hexagonal InGaAlAs₃ in #186 was studied in MACE-MPA-0 (machine-learned potential), where its unit cell volume equals 306.6 Å³ and its number of formula units Z equals 2.

Within SevenNet-l3i5+D3(BJ) (machine-learned potential), monoclinic In₂GaN₃ in #8 is found to have a unit cell volume (24 atoms) of 343.0 Å³.

Within r2SCAN, tetragonal Hf₂NbCo in #123 is found to have a unit cell volume (4 atoms) of 72.00 Å³.

tetragonal CsYCdN₂ in #115 was studied in PBEsol, where its unit cell volume equals 119.8 Å³ and its number of formula units Z equals 1.

Within r2SCAN, PtTi3N2 in P63/mmc is found to have a unit cell volume of 139.7 Å³ and a number of formula units Z of 2.

cubic MnCoNiGe in #216 was studied in r2SCAN, where its unit cell volume equals 193.3 Å³ and its number of atoms in the cell equals 16.

LaCu2HgSi in I4mm was studied in HISS, where its unit cell volume equals 194.4 Å³, its number of formula units Z equals 2 and its volume per atom equals 19.44 Å³.

Within PET-OMAD-S (machine-learned potential), hexagonal BaSrRu₂O₆ in #194 is found to have a unit cell volume of 256.7 Å³ and a number of atoms in the cell of 20.

Within PET-OMat-S (machine-learned potential), Bi2MoO6 in Aea2 is found to have a unit cell volume (36 atoms) of 525.2 Å³.

Within PET-OMat-S (machine-learned potential), orthorhombic Pu in #70 is found to have a unit cell volume of 141.8 Å³ and a number of atoms in the cell of 8.

Within AM05, monoclinic GaAlO₃ in #8 is found to have a unit cell volume of 200.5 Å³, a number of formula units Z of 4 and a volume per atom of 10.02 Å³.

Within MACE-MPA-0 (machine-learned potential), rhombohedral Hf₂Ta₃C₅ in #166 is found to have a unit cell volume (hexagonal axes, Z = 3) of 348.2 Å³.